Computed values

When La11YIn8Ga12O48 in F222 is calculated with r2SCANh, the magnetic moment is 0.00 μB/formula unit.
When CrCo8 in I4/mmm is calculated with HLE17 (remark: another spin order may be lower), the magnetic moment is 16.85 μB/formula unit.
When NiZnAs in F-43m is calculated with DFT-r2SCAN, the magnetic moment is 0.00 μB/formula unit.
We ran DFT-r2SCAN on Ca3Ag4Si3 in Cmcm and found that its magnetic moment is 0.00 μB/formula unit.
When MnPd7 in Fm-3m is calculated with DFT-r2SCAN, the magnetic moment is 6.45 μB/formula unit.
When Na2SO4 in Cmcm is calculated with DFT-PBE, the magnetic moment is 0.00 μB/formula unit.
When Ca2TiSnSi2O10 in P-1 is calculated with DFT-r2SCAN, the magnetic moment is 0.00 μB/formula unit.
When NaCuO2 in Pnnm is calculated with r2SCAN+U, the magnetic moment is 0.00 μB/formula unit.
We ran r2SCAN+D3 on CdHfTeO6 in R3 and found that its magnetic moment is 0.00 μB/formula unit.
When Na2MnGe2Se6 in I4/mcm is calculated with BEEF-vdW (remark: in its own antiferromagnetic order), the magnetic moment is 0.00 μB/formula unit.
We ran PBE+U on Rb5Co2FeO6 in I-42d (remark: another spin order may be lower) and found that its magnetic moment is 0.99 μB/formula unit.
When Cs2UI4Br2 in I4/mmm is calculated with DFT-r2SCAN (remark: other calculations of this phase find no net moment), the magnetic moment is 2.00 μB/formula unit.
When CdCr2SeS3 in Imm2 is calculated with r2SCAN+rVV10, the magnetic moment is 6.00 μB/formula unit.
We ran r2SCAN+rVV10 on CoFeO3(OH) in C2/m and found that its magnetic moment is 3.97 μB/formula unit.
We ran DFT-PBE on Tm3ScO6 in R-3 (remark: 4f moments left out) and found that its magnetic moment is 0.00 μB/formula unit.
We ran DFT-r2SCAN on SrY2PO2N3 in Fmm2 and found that its magnetic moment is 0.00 μB/formula unit.
When Na7BiMg2HgTeO12 in C2 is calculated with DFT-r2SCAN, the magnetic moment is 0.00 μB/formula unit.
When Co6FeNi7 in P4/mmm is calculated with DFT-PBEsol (remark: another spin order may be lower), the magnetic moment is 17.78 μB/formula unit.
When Mn2AlSi in P4/mmm is calculated with MS-PBEl (remark: another spin order may be lower), the magnetic moment is 2.63 μB/formula unit.
We ran r2SCAN+rVV10 on InGeAsSe in R3m and found that its magnetic moment is 0.00 μB/formula unit.
We ran r2SCAN+rVV10 on ScRuCo2C in P4/mmm (remark: other calculations of this phase find no net moment) and found that its magnetic moment is 1.52 μB/formula unit.
When Co2FeSi in Fm-3m is calculated with OFR2, the magnetic moment is 5.70 μB/formula unit.
We ran r2SCAN+rVV10 on Rb2YPaTe4 in P2/m and found that its magnetic moment is 0.00 μB/formula unit.
We ran DFT-PBE on ZrTaIr2 in P4/mmm and found that its magnetic moment is 0.00 μB/formula unit.